Simulation summary

KTaO3 (potassium metatantalate) in R-3 was studied in r2SCAN meta-GGA, where its cell volume V (hexagonal axes) equals 456.3 Å³ and its number of formula units Z equals 6.

MnPtF6 in Fm-3m was studied in r2SCAN+U, where its unit cell volume (32 atoms) equals 513.0 Å³.

SrZnPF in P4/nmm was studied in r2SCAN meta-GGA, where its cell volume (8 atoms) equals 145.0 Å³ and its volume per atom equals 18.13 Å³.

Within r2SCAN meta-GGA, VW in P4/nmm is found to have a cell volume V (4 atoms) of 58.15 Å³.

La2AsSe in I41/amd was studied in DFT (PBEsol), where its conventional cell volume equals 446.2 Å³, its number of formula units Z equals 4 and its volume per atom equals 27.89 Å³.

Within r2SCAN+U, SrNiHf2O6 in Pm is found to have a volume of the unit cell of 1038 Å³, a number of formula units Z of 8 and a volume per atom of 12.97 Å³.

ScIrPtSn in I-4m2 was studied in PET-MAD-S 1.6 (machine-learned potential), where its unit cell volume (Z = 2) equals 135.5 Å³.

Within DFT (PBE), Pt4BiSb7 in R3 is found to have a unit cell volume (hexagonal axes) of 857.9 Å³ and a number of atoms in the cell of 36.

Within DFT (PBEsol), Cd5S3Te2 in C2 is found to have a cell volume V of 562.0 Å³, a number of formula units Z of 2 and a volume per atom of 28.10 Å³.

Within r2SCAN meta-GGA, Lu3AsSe3 in I4132 is found to have a conventional cell volume of 1448 Å³, a number of formula units Z of 8 and a volume per atom of 25.86 Å³.

Sc3AlO in Pm-3m was studied in MACE-MPA-0 (machine-learned potential), where its unit-cell volume equals 84.95 Å³ and its number of atoms in the cell equals 5.

CaYAgS3 in P21/m was studied in HSE06 hybrid DFT, where its cell volume V equals 267.6 Å³ and its number of formula units Z equals 2.